Simulation summary

According to r²SCAN+rVV10, C₁₂H₁₂CoN₁₀O₂S₂ in P2₁/c, No. 14 has a Co magnetic moment of 2.58 μB.
At the r2SCAN level, EuB₂S₄ in P2₁/c, No. 14 shows a Eu magnetic moment of 6.87 μB.
At the r2SCAN level, BiAl₂Ca₅ in I4/mcm, No. 140 shows an Al magnetic moment of 0.07 μB and a Bi magnetic moment of 0.05 μB.
According to r2SCAN, K₂EuWO₈P in Ibca, No. 73 has a Eu magnetic moment of 5.96 μB.
According to r²SCAN+U, Na2CuMnCl6 in P1 has a Cu magnetic moment of -0.59 μB and a Mn magnetic moment of 4.42 μB.
According to r2SCAN, Pu₂CrSrN₄ in Cmcm, No. 63 has a Sr magnetic moment of 0.05 μB, a Cr magnetic moment of 1.96 μB and a Pu magnetic moment of 4.08 μB.
At the r2SCAN level, Ti2V2N3 in C2/m shows a Ti magnetic moment of -0.04 μB and a V magnetic moment of 0.26 μB.
According to r²SCAN+U, PuNiF₆ in R-3, No. 148 has a Ni magnetic moment of -1.76 μB and a Pu magnetic moment of 3.49 μB.
According to r2SCAN, Co₂CaSi in R-3m, No. 166 has a Ca magnetic moment of -0.05 μB and a Co magnetic moment of 1.65 μB.
According to r²SCAN+rVV10, Mn₂CuTe₄ in Fd-3m, No. 227 has a Cu magnetic moment of -0.11 μB, a Mn magnetic moment of 3.91 μB and a Te magnetic moment of -0.13 μB.
At the r2SCAN level, Ag₂NiY₈ in Cm, No. 8 shows a Ni magnetic moment of 0.06 μB.
According to r2SCAN, Rh₁₂RuFe₃ in P4/mmm, No. 123 has a Ru magnetic moment of -0.05 μB.
At the r2SCAN level, MnNi6Zn2 in Fmmm shows a Mn magnetic moment of 3.61 μB and a Zn magnetic moment of -0.03 μB.
According to r²SCAN+U, VNa₂OF₄ in C2/c, No. 15 has a V magnetic moment of 0.73 μB and an O magnetic moment of -0.12 μB.
According to r²SCAN+rVV10, In2Pu2Br7 in Cmmm has a Pu magnetic moment of 5.21 μB.
At the r2SCAN level, FeNi6Pt in P-6m2 shows a Fe magnetic moment of 3.25 μB and a Pt magnetic moment of 0.38 μB.
At the r²SCAN+U level, NpSc₂NiO₈ in C2/m, No. 12 shows a Ni magnetic moment of 1.03 μB.
At the r²SCAN+U level, RuSnCrO₆ in P4₂nm, No. 102 shows a Cr magnetic moment of 2.32 μB and a Ru magnetic moment of -1.50 μB.
According to r2SCAN, Zr3MoMn8 in P1 has a Mo magnetic moment of 0.15 μB.
At the r2SCAN level, Al₂MnMo₃C₂ in P3m1, No. 156 shows a Mn magnetic moment of 2.31 μB.
According to r²SCAN+U+rVV10, RhNiKBr₆ in P312, No. 149 has a Ni magnetic moment of 1.64 μB and a Br magnetic moment of 0.04 μB.
According to r²SCAN+rVV10, CeLiSb₂ in P4/nmm, No. 129 has a Ce magnetic moment of 0.85 μB.
At the r2SCAN level, Zn₃Co₄Mn₂ in P-3m1, No. 164 shows a Mn magnetic moment of 3.20 μB.
At the r2SCAN level, Fe2CoSn in F-43m shows a Co magnetic moment of 1.44 μB and a Sn magnetic moment of -0.05 μB.